Computed values

Crystal  Symmetry  Method  Result
V7Be  #200  DFT-PBE  volume of the conventional unit cell (8 atoms) 103.8 Å³
In8N2SbPAs4  #1  DFT-PBEsol  volume of the conventional unit cell 396.4 Å³; number of formula units Z 1; volume per atom 24.77 Å³
TiPtS3Te  P3m1  rVV10  volume of the conventional unit cell (Z = 1) 132.0 Å³; volume per atom 22.00 Å³
HgHO  #12  r2SCAN+D3(BJ)  volume of the conventional unit cell (Z = 4) 194.1 Å³
Zr4CN  #119  r2SCAN+SOC  volume of the conventional unit cell 203.2 Å³; number of atoms in the cell 12
CaAl2SiO6  #9  SevenNet-l3i5 (machine-learned potential)  volume of the conventional unit cell 435.0 Å³; number of formula units Z 4
Na7BiS2  I41md  r2SCAN+rVV10  volume of the conventional unit cell 988.4 Å³; number of atoms in the cell 40
TaVZr2C2N2  #6  DFT-PBEsol  volume of the conventional unit cell (Z = 1) 89.41 Å³; volume per atom 11.18 Å³
RhZnAl  #107  DFT-r2SCAN  volume of the conventional unit cell (Z = 2) 81.96 Å³
Zn2SiS4  #82  DFT-r2SCAN  volume of the conventional unit cell (Z = 2) 280.6 Å³
BaMn4InO7  #36  PBE+U  volume of the conventional unit cell (52 atoms) 756.6 Å³
HfCrSi2C4  #156  vdW-DF-cx  volume of the conventional unit cell 94.62 Å³; number of formula units Z 1